According to PBEsol, Mg3O4Zn (Pm-3m, no. 221) has a cell volume V (8 atoms) of 75.58 Å³. At the PBEsol level, In3N4Sc (P3m1, no. 156) shows a cell volume V (8 atoms) of 120.9 Å³. According to HSE06, B2GeO6Sr (R-3, no. 148) has a cell volume V (hexagonal axes) of 324.9 Å³ and a number of atoms in the cell of 30. At the HSE06 level, TiAg3 (I4/mmm) shows a cell volume V (8 atoms) of 139.3 Å³. According to PET-MAD-S 1.6+D3(BJ) (machine-learned potential), CaO has a cell volume V (Z = 4) of 108.9 Å³. At the SevenNet-0 (machine-learned potential) level, SrRhH6 (R-3m) shows a cell volume V (hexagonal axes, Z = 3) of 257.8 Å³. According to SCAN, Cd6SSeTe4 (P3m1, no. 156) has a cell volume V (Z = 1) of 384.0 Å³. At the PET-OMat-S (machine-learned potential) level, CaTiPt2Ge (I-4m2) shows a cell volume V of 194.5 Å³, a number of atoms in the cell of 10 and a volume per atom of 19.45 Å³. According to PBE, HfO4S4Ti3 (Cmmm, no. 65) has a cell volume V (24 atoms) of 361.9 Å³. According to r²SCAN, NaSbSe2 (R-3m, no. 166) has a cell volume V (hexagonal axes, Z = 3) of 310.0 Å³ and a volume per atom of 25.84 Å³. According to PBEsol, C (Fd-3m) has a cell volume V (8 atoms) of 44.88 Å³. At the PET-OMat-S (machine-learned potential) level, IrMoO5 (Amm2) shows a cell volume V (Z = 2) of 187.4 Å³ and a volume per atom of 13.38 Å³.